| Compound | Space group | Functional | Remark | Net moment per formula unit [μB] |
|---|---|---|---|---|
| monoclinic Na3ZrF6 | C2/m | r²SCAN | - | 0.00 |
| triclinic Sm4(HO2)(SeO3)4(OH)3·4H2O | P1 | r2SCAN+rVV10 | 4f moments left out | 0.00 |
| hexagonal OsBe4Si | P-6m2 | r²SCAN | - | 0.00 |
| superfluorous phase B (Mg10Si3O14F4) | - | r²SCAN | - | 0.00 |
| Co3Au3Sn2 | R3m | GGA-PBEsol | another spin order may be lower | 3.90 |
| rhombohedral Mg3Ti4GeO12 | R-3 | r²SCAN | - | 0.00 |
| D019 Mn3Ge | - | BLYP | in its own antiferromagnetic order | 0.00 |
| rhombohedral TlInS2 | R-3m | r²SCAN | - | 0.00 |
| hexagonal Fe2Mo | P6_3/mmc | GGA-PBEsol | doubtful | 1.18 |
| tetragonal TlBaNpS4 | I4mm | r2SCAN+rVV10 | - | 0.00 |
| orthorhombic Cr5Pt | Cmmm | GGA-PBEsol | doubtful; another spin order may be lower | 3.05 |
| monoclinic HfFe3Ag2As4 | P2_1/m | r2SCAN+rVV10 | - | 3.09 |
| TlLu6Sc5O18 | Cm | HSE | - | 0.00 |
| cubic FeIrMnGa | F-43m | OFR2 | other calculations of this phase find no net moment | 6.13 |
| orthorhombic Ti3BeBO | Cmcm | GGA-PBE | - | 0.00 |
| tetragonal ThNTe | P4/nmm | r2SCAN+rVV10 | - | 0.00 |